Mn3AlB4 [Pmmm, no. 47], biaxially strained by +2% in the (001) plane; TM; magnetization M 0.3 Bohr magnetons per atom
alpha-molybdenum(III) chloride; r2SCAN+U+rVV10; magnetization M 0.0 Bohr magnetons per atom
Co2ZnSn [Fm-3m, no. 225], biaxially strained by +1.6% in the (110) plane; optB88-vdW; magnetization M 0.1 Bohr magnetons per atom
Co2Ni4B [P21/c, no. 14]; DFT (r2SCAN) (remark: the magnetic order is undecided); magnetization M 0.7 Bohr magnetons per atom
CaMn3(P2O7)2 [P21/c]; DFT (r2SCAN) (remark: the magnetic order is undecided); magnetization M 0.2 Bohr magnetons per atom
Sc2RhIr11Sn2B2 [P4mm, no. 99]; DFT (r2SCAN); magnetization M 0.0 Bohr magnetons per atom
NiCoV4O12 [P1, no. 1]; r2SCAN+U; magnetization M 0.3 Bohr magnetons per atom
Zr2N2Te [Pnma, no. 62]; r2SCAN+rVV10; magnetization M 0.0 Bohr magnetons per atom